DFT results

Compound; Symmetry; Method; Result
Ba5Ta2O9(O2); C2/c; r2SCAN; "average atomic basin volume of barium from Bader analysis 23.2 Å³; average atomic basin volume of tantalum from Bader analysis 9.0 Å³; average atomic basin volume of oxygen from Bader analysis 14.4 Å³"
triclinic Ca4GeN4; #2; r2SCAN; "average atomic basin volume of calcium from Bader analysis 13.1 Å³; average atomic basin volume of germanium from Bader analysis 10.2 Å³; average atomic basin volume of nitrogen from Bader analysis 18.5 Å³"
orthorhombic RbNd2CuS4; #63; r2SCAN; "average atomic basin volume of rubidium from Bader analysis 26.5 Å³; average atomic basin volume of neodymium from Bader analysis 19.2 Å³; average atomic basin volume of copper from Bader analysis 14.1 Å³; average atomic basin volume of sulfur from Bader analysis 30.9 Å³"
tetragonal TiPd9Sn2; #123; r2SCAN; "average atomic basin volume of titanium from Bader analysis 9.6 Å³; average atomic basin volume of palladium from Bader analysis 16.3 Å³; average atomic basin volume of tin from Bader analysis 15.5 Å³"
monoclinic AgTeCl5; #9; r²SCAN+rVV10; "average atomic basin volume of silver from Bader analysis 21.7 Å³; average atomic basin volume of tellurium from Bader analysis 20.8 Å³; average atomic basin volume of chlorine from Bader analysis 30.3 Å³"
hexagonal MgAl5; #187; r2SCAN; "average atomic basin volume of magnesium from Bader analysis 7.1 Å³; average atomic basin volume of aluminum from Bader analysis 18.8 Å³"
CuGa2(SeO3)4; P21/c; r²SCAN+U+rVV10; "average atomic basin volume of copper from Bader analysis 10.2 Å³; average atomic basin volume of gallium from Bader analysis 7.0 Å³; average atomic basin volume of selenium from Bader analysis 15.9 Å³; average atomic basin volume of oxygen from Bader analysis 14.0 Å³"
tetragonal TbRh2Ge2; #139; r2SCAN; "average atomic basin volume of terbium from Bader analysis 17.0 Å³; average atomic basin volume of rhodium from Bader analysis 18.4 Å³; average atomic basin volume of germanium from Bader analysis 16.6 Å³"
tetragonal MnFe2Zn; #123; r2SCAN; "average atomic basin volume of manganese from Bader analysis 12.6 Å³; average atomic basin volume of iron from Bader analysis 13.1 Å³; average atomic basin volume of zinc from Bader analysis 13.0 Å³"
tetragonal CrMn3Ni12; #123; r2SCAN; "average atomic basin volume of chromium from Bader analysis 9.7 Å³; average atomic basin volume of manganese from Bader analysis 10.0 Å³; average atomic basin volume of nickel from Bader analysis 11.5 Å³"
orthorhombic TiNiP2; #62; r2SCAN; "average atomic basin volume of titanium from Bader analysis 9.1 Å³; average atomic basin volume of nickel from Bader analysis 10.9 Å³; average atomic basin volume of phosphorus from Bader analysis 16.4 Å³"
monoclinic Ca3Au2Sb2; #12; r²SCAN+rVV10; "average atomic basin volume of calcium from Bader analysis 14.5 Å³; average atomic basin volume of gold from Bader analysis 28.8 Å³; average atomic basin volume of antimony from Bader analysis 41.1 Å³"